Calculated properties

| formula | space group | system | functional | result |
|---|---|---|---|---|
| Na$_{4}$BiIn$_{3}$S$_{8}$ | R-3m | at 300 K | r2SCAN | cubic anharmonic force as a percentage of the harmonic force at classical thermal displacements 21; % of heat-carrying phonon scattering from 4ph processes 7 |
| double perovskite Ca$_{2}$ScTaO$_{6}$ | - | at 600 K | r2SCAN | cubic anharmonic force as a percentage of the harmonic force at classical thermal displacements 21; % of heat-carrying phonon scattering from 4ph processes 14; wave-like tunneling share of κ$_{L}$ in percent 29 |
| CaMg$_{2}$(PO$_{4}$)$_{2}$ | P-3 | at 300 K | r2SCAN | cubic anharmonic force as a percentage of the harmonic force at classical thermal displacements 14 |
| LiFeGe$_{2}$O$_{6}$ | C2/c | at 600 K | r²SCAN+U | cubic anharmonic force as a percentage of the harmonic force at classical thermal displacements 22; % of heat-carrying phonon scattering from 4ph processes 20; wave-like tunneling share of κ$_{L}$ in percent 23 |
| SrRu2O6 | P-31m | at 600 K | r2SCAN | cubic anharmonic force as a percentage of the harmonic force at classical thermal displacements 23; % of heat-carrying phonon scattering from 4ph processes 12; wave-like tunneling share of κ$_{L}$ in percent 11 |
| aluminium tantalate | P2$_{1}$/c | at 300 K | r2SCAN | cubic anharmonic force as a percentage of the harmonic force at classical thermal displacements 13; % of heat-carrying phonon scattering from 4ph processes 6; wave-like tunneling share of κ$_{L}$ in percent 5 |
| ordered Ba$_{0.5}$Ca$_{0.5}$MgSi | P-3m1 | at 300 K | r2SCAN | cubic anharmonic force as a percentage of the harmonic force at classical thermal displacements 17; % of heat-carrying phonon scattering from 4ph processes 12; wave-like tunneling share of κ$_{L}$ in percent 12 |
| rutile-type cobalt difluoride | - | at 300 K | r²SCAN+U | cubic anharmonic force as a percentage of the harmonic force at classical thermal displacements 21; % of heat-carrying phonon scattering from 4ph processes 13; wave-like tunneling share of κ$_{L}$ in percent 3 |